Calculated properties

[r²SCAN with HSE06 band edges] YWB4 (Pbam), B vacancy, 4h site at (0.21, 0.81, 0.5) (remark: further charges may be stable): E(0/1+) - E_VBM = 0.18 eV, donor ionization energy (0/1+) = 0.24 eV
[DFT (r2SCAN)] Fe2CoSn (F-43m): 450 nm reflectance = 50 %, 550 nm reflectance = 59 %, 633 nm reflectance = 61 %, 650 nm reflectance = 60 %
[r²SCAN+rVV10] In2AlAsP2 (R-3m): net spin moment = 0.0 μB per atom
[DFT (r2SCAN)] Sc6In2ON (P4/mmm): incompressibility = 109 GPa
[DFT (r2SCAN)] Sc6P2Te3Se (C2/m): 450 nm reflectance = 29 %, 550 nm reflectance = 29 %, 633 nm reflectance = 32 %, 650 nm reflectance = 32 %
[r²SCAN with HSE06 band edges] Cd2GeP4 (Pnma), P vacancy, Wyckoff site 4c, atomic coordinates 0.1, 0.25, 0.96: zero-phonon energy for hole capture at a centre of charge -1 = 0.67 eV, lattice reorganization energy λ (h⁺ capture, initial q = -1) = 0.15 eV, mean phonon energy E_ph for capture of a hole by the -1 charge state = 20 meV, classical barrier for nonradiative hole capture in charge state -1 = 0.46 eV, PL peak position for radiative hole capture by the -1 charge state = 0.53 eV, free-to-bound emission linewidth at 300 K (hole capture in charge state -1) = 0.21 eV
[DFT (r2SCAN)] Nb4Re (R-3m): Fermi-level DOS projected onto Nb 4d orbitals (per eV per Nb atom) = 0.70, Fermi-level DOS projected onto Re 5d orbitals (per eV per Re atom) = 0.27
[r²SCAN+rVV10] 1T-PtTe2(0001) surface, outermost layer Te, subsurface Pt: E_cleav = 33.2 meV/Å^2, direction-averaged surface stress (tensile positive) = 1.0 N/m